First-principles data

Compound	Symmetry	Case	Theory	Result
monoclinic Co3LuO6	No. 12	temperature: 300	Boltzmann equation in PET-MAD, on a structure that the potential relaxed and DFT didn't	Tr(κL)/3 at 300 K (BTE, ML interatomic potential) 25.42 W m⁻¹ K⁻¹; lattice thermal conductivity along the most conductive direction at 300 K from the Boltzmann transport equation with a machine-learned potential 36.70 W m⁻¹ K⁻¹; lowest directional lattice thermal conductivity at 300 K from the Boltzmann transport equation with a machine-learning interatomic potential 9.50 W m⁻¹ K⁻¹; lattice thermal conductivity anisotropy ratio κ_max/κ_min at 300 K (BTE, machine-learned potential) 3.86; average isotopically pure lattice thermal conductivity at 300 K (BTE, machine-learning potential) 25.44 W m⁻¹ K⁻¹; avg. phonon linewidth/frequency (300 K, BTE, ML potential) 0.7 %
monoclinic CdLi4O3	No. 8	-	r2SCAN meta-GGA	crystal density 3.90 g/cc; E_hull (compound itself excluded from the hull) 63 meV per atom; E_coh 3.73 eV/atom